First-principles data

RuIr₆Ga (P4/mmm); r2SCAN; Fermi-level density of states 0.56 per eV per atom